First-principles data

According to r²SCAN, Sn$_2$Ac$_5$O$_{12}$ [C2/m] has an electrons per atom (filled shells, Sn 5p) of 0.9, a band centre from the Fermi level (filled shells, Sn 5p) of -3.23 eV, an electrons per atom (filled shells, O 2p) of 4.9 and a band centre from the Fermi level (filled shells, O 2p) of -1.37 eV.